Simulation summary

monoclinic InGaZnO$_{4}$ (#10), zinc divacancy ($\mathrm{Vac_{Zn}}$–$\mathrm{Vac_{Zn}}$), ordered alloy | HSE06 (remark: v_Zn–v_Zn(0) can rearrange into a lower defect; v_Zn–v_Zn can rearrange into a lower defect; shallow levels aren't counted) | highest stable charge 0 e
C (Fd-3m), Be on C's site next to Si on C's site | HSE06 (remark: shallow levels aren't counted) | highest stable charge 0 e | lowest stable charge -2 e
Si2N2O (Cmc21), Al on Si's site next to interstitial H | HSE06 (remark: shallow levels aren't counted) | highest stable charge 1 e | lowest stable charge -2 e
ZnO, vacancy–Cu defect pair ($\mathrm{Vac_{Zn}}$–$\mathrm{Cu_{Zn}}$) | HSE06 (remark: shallow levels aren't counted) | highest stable charge 1 e | lowest stable charge -2 e
α-Al$_{2}$O$_{3}$, Y–Ca defect pair ($\mathrm{Y_{Al}}$–$\mathrm{Ca_{Al}}$) | HSE06 (remark: shallow levels aren't counted) | highest stable charge 2 e | lowest stable charge -1 e
HfZrO$_{4}$ (#7), vacancy–La defect pair ($\mathrm{Vac_{O}}$–$\mathrm{La_{Hf}}$), ordered alloy | HSE06 (remark: shallow levels aren't counted) | highest stable charge 2 e | lowest stable charge -3 e
monoclinic ZrO$_{2}$, F–Cl defect pair ($\mathrm{F_{i}}$–$\mathrm{Cl_{O}}$) | HSE06 (remark: shallow levels aren't counted) | highest stable charge 2 e | lowest stable charge -1 e